formula & symmetry & functional & result & observed \\
\hline
NaBa₃BiO₆ & R-3c & r2SCAN & energy above hull 0.0 meV/atom; cohesive energy 4.70 eV/atom; density 6.45 g/cm³; formation energy with spin-orbit coupling -2.251 eV/atom & - \\
Cs₂NaMnO₄ & P2₁/m & r2SCAN+U & energy above hull 0.0 meV/atom; density 4.44 g/cm³ & - \\
K₂NaScAs₂ & Ibam & r2SCAN+rVV10 & energy above hull 0.0 meV/atom; cohesive energy 3.15 eV/atom; density 2.83 g/cm³ & - \\
C₁₄H₁₄CdN₄O₄ & Iba2 & r2SCAN+rVV10 & energy above hull 239 meV/atom; cohesive energy 4.88 eV/atom; density 1.95 g/cm³ & - \\
Cd₂P₆O₁₇ & P2₁/c & r2SCAN & energy above hull 2 meV/atom; cohesive energy 4.99 eV/atom; density 3.19 g/cm³ & - \\
Sr₂YCu₂GaO₇ & Ima2 & r2SCAN & energy above hull 0.0 meV/atom; cohesive energy 5.31 eV/atom; density 5.67 g/cm³ & density 5.678 g/cm³ (single crystal, 153 K, X-ray density, single-crystal X-ray diffraction) \\
Th(TeO₃)₂ & P2₁/c & r2SCAN & energy above hull 0.0 meV/atom; cohesive energy 5.19 eV/atom; density 6.61 g/cm³; formation energy with spin-orbit coupling -2.123 eV/atom & Th(TeO3)2 (cubic): density 5.95 g/cm³ (X-ray density, powder X-ray diffraction) \\
Rb2LiMnCl6 & P-3m1 & r2SCAN+U+rVV10 & energy above hull 11 meV/atom & - \\
MgMnIn₂Br₆ & P-1 & r2SCAN+U+rVV10 & energy above hull 49 meV/atom; density 4.56 g/cm³ & - \\
LiSrWF₈ & I-4 & r2SCAN+U & energy above hull 11 meV/atom; density 4.94 g/cm³ & - \\
C₄H₅GdN₂O₇S & P2₁/c & r2SCAN+rVV10 & energy above hull 96 meV/atom; cohesive energy 5.16 eV/atom; density 3.06 g/cm³ & - \\
SrZnF₆ & P-1 & r2SCAN & energy above hull 93 meV/atom; cohesive energy 3.55 eV/atom; density 4.24 g/cm³ & - \\
Tl₃AcAs₂O₆ & P-3m1 & r2SCAN & energy above hull 61 meV/atom; cohesive energy 4.38 eV/atom; density 7.51 g/cm³; formation energy with spin-orbit coupling -1.620 eV/atom & - \\
K₂HgThI₆ & R3 & r2SCAN+rVV10 & energy above hull 93 meV/atom; cohesive energy 3.07 eV/atom; density 4.31 g/cm³; formation energy with spin-orbit coupling -1.289 eV/atom & - \\
YSiO₂N & Cmcm & r2SCAN & energy above hull 3 meV/atom; cohesive energy 6.73 eV/atom; density 4.18 g/cm³ & - \\
C₈H₈BrClO & P2₁/c & r2SCAN+rVV10 & energy above hull 199 meV/atom; cohesive energy 4.68 eV/atom; density 1.86 g/cm³ & - \\